Calculated properties

DFT (PBEsol) gives Sr4Te3 in #166 a unit-cell volume (hexagonal axes) of 830.0 Å³, a number of atoms in the cell of 21 and a volume per atom of 39.53 Å³.